Computed values

LaTaSi3 [P63/mmc] was studied in DFT (r2SCAN), where its net magnetic moment equals 0.00 μB per formula unit.
Co3Ag2Al [C2/m] was studied in DFT (r2SCAN) (remark: another spin order may be lower), where its net moment equals 5.37 μB/formula unit.